Calculated properties

formula & symmetry & method & result \\
\hline
Ca2AsI & R-3m & r2SCAN & unit-cell volume (hexagonal axes) 372.2 Å³; number of atoms in the cell 12; volume per atom 31.02 Å³ \\
Ga$_4$Al$_3$P$_2$As$_5$ & Imm2, no. 44 & r2SCAN & unit-cell volume 618.3 Å³; number of formula units Z 2 \\
PtPd$_3$Ga$_4$ & R3, no. 146 & r2SCAN & unit-cell volume (hexagonal axes, Z = 3) 355.1 Å³; volume per atom 14.80 Å³ \\
Sr2BeCrN4 & Cmc21 & PBEsol & unit-cell volume (Z = 4) 419.2 Å³; volume per atom 13.10 Å³ \\
NaAlS$_2$ & I$\bar{4}$2d, no. 122 & r²SCAN+rVV10 & unit-cell volume 351.8 Å³; number of atoms in the cell 16; volume per atom 21.99 Å³ \\
CAl$_4$I$_6$O & R3m, no. 160 & HSE06+D3(BJ) & unit-cell volume (hexagonal axes, Z = 3) 1188 Å³ \\
Mg$_4$GeSe$_5$ & I4/m, no. 87 & vdW-DF2 & unit-cell volume (Z = 2) 458.0 Å³ \\
C$_{16}$H$_{28}$N$_2$O$_2$Zn & C2, no. 5 & HSE06+D3 & unit-cell volume (Z = 4) 1682 Å³ \\